Compound; Symmetry; Theory; Formation enthalpy [eV atom⁻¹]
monoclinic Ba8Co7O21; Cc; r²SCAN+U; -2.02